AlMg$_{2}$Zn$_{3}$ in R$\bar{3}$m
functional: DFT (r2SCAN)
optical reflectivity R at 450 nm: 81 %
optical reflectivity R at 550 nm: 79 %
optical reflectivity R at 633 nm: 80 %
optical reflectivity R at 650 nm: 80 %

Ca6PtAu in Amm2
functional: DFT (r2SCAN)
optical reflectivity R at 450 nm: 56 %
optical reflectivity R at 550 nm: 67 %
optical reflectivity R at 633 nm: 68 %
optical reflectivity R at 650 nm: 68 %

CaScZn2 in P4/mmm
functional: DFT (r2SCAN)
optical reflectivity R at 450 nm: 48 %
optical reflectivity R at 550 nm: 48 %
optical reflectivity R at 633 nm: 49 %
optical reflectivity R at 650 nm: 51 %

CuMg$_{3}$Pd$_{2}$ in P4/mmm
functional: DFT (r2SCAN)
optical reflectivity R at 450 nm: 63 %
optical reflectivity R at 550 nm: 68 %
optical reflectivity R at 633 nm: 77 %
optical reflectivity R at 650 nm: 79 %

Cu$_{2}$In$_{2}$NiPdTi$_{2}$ in P$\bar{4}$m2
functional: DFT (r2SCAN)
optical reflectivity R at 450 nm: 41 %
optical reflectivity R at 550 nm: 43 %
optical reflectivity R at 633 nm: 41 %
optical reflectivity R at 650 nm: 42 %

thorium monophosphide in Fm$\bar{3}$m
functional: DFT (r2SCAN)
optical reflectivity R at 450 nm: 26 %
optical reflectivity R at 550 nm: 19 %
optical reflectivity R at 633 nm: 15 %
optical reflectivity R at 650 nm: 16 %

HfZr5Zn4 in P4/mmm
functional: DFT (r2SCAN)
optical reflectivity R at 450 nm: 54 %
optical reflectivity R at 550 nm: 55 %
optical reflectivity R at 633 nm: 54 %
optical reflectivity R at 650 nm: 53 %

Fe$_{6}$GaTi in P4/mmm
functional: DFT (r2SCAN)
optical reflectivity R at 450 nm: 56 %
optical reflectivity R at 550 nm: 54 %
optical reflectivity R at 633 nm: 59 %
optical reflectivity R at 650 nm: 60 %